DFT results

r2SCAN predicts that orthorhombic BeK<sub>2</sub>H<sub>4</sub> in Pnma, No. 62 has an electron effective mass of 0.81 electron masses.
PBEsol gives CsYbO2 in R-3m (remark: 4f levels left out) a hole mass (harmonic mean over directions) of 0.988 m_e.